Computed values

crystal; space group; system; measured; functional; remark; result
cubic boron monoarsenide; -; -; band gap = 1.81 eV (cubic); PBE0@PBE; -; computed band gap 2.45 eV
CsLuCd2Te4; P3m1, #156; -; -; r2SCAN meta-GGA; -; "density 5.84 g/cm³; energy above competing phases 26 meV/atom; cohesive energy 3.08 eV/atom"
ordered Sn0.25Ge0.25Si0.5O2; Imm2, #44; -; -; r2SCAN meta-GGA; -; formation energy -2.29 eV/atom
Hg2SnCl6; I-4; -; -; the Bethe-Salpeter equation (on r2SCAN's bands); -; "binding energy of the lowest singlet exciton by the Bethe-Salpeter equation 0.591 eV; height of the first bright exciton above the lowest singlet 0.000 meV; separation of the lowest singlet from the first that isn't dark 0.000 meV; total oscillator strength of the first bright exciton 2.26 per nm³; best-polarised oscillator strength of the first bright exciton 6.8 per nm³; height of the lowest singlet exciton above the lowest triplet 572.8 meV"
Zn4GaAl; P63/mmc; -; -; DFT (PBEsol); -; "density 6.54 g/cm³; states at Fermi level 0.35 per eV per atom"
Sb4Se3Te3; P-1; Ge substituting for Sb (next to 2 Se and 4 Te), 1 in 12; -; PBE+D3(BJ); -; substitution energy 0.12 eV
CoFeCrO4; Imma; -; -; r2SCAN+U; -; formation energy -1.85 eV/atom
antifluorite rubidium(I) oxide; -; -; formation enthalpy = -82.9 kcal/mol (298 K); r2SCAN+rVV10; -; formation energy -1.12 eV/atom
MgMn2GaN; P4/mmm; -; -; r2SCAN meta-GGA; -; "spin polarisation of a current along its best direction 26 %; largest altermagnetic splitting 1.84 eV; mean altermagnetic splitting 0.497 eV; lead of the best altermagnetic order over the best other 31.7 meV per magnetic atom"
KLi2EuTe4; I4mm, #107; -; -; r2SCAN+rVV10; the magnetic order is undecided; "largest atomic moment 6.82 μB; magnetisation 0.35 T; size of the spin polarisation at Fermi level 83 %; lead of parallel spins over the best other order 0.0 meV per magnetic atom"
ScIr3B4; P63/m, #176; -; -; r2SCAN meta-GGA; -; "density 12.84 g/cm³; energy above competing phases -62 meV/atom; cohesive energy 6.90 eV/atom; states at Fermi level 0.11 per eV per atom"
TaNbN; P3m1, #156; -; -; SevenNet-l3i5 (machine-learned potential); -; formation energy -0.81 eV/atom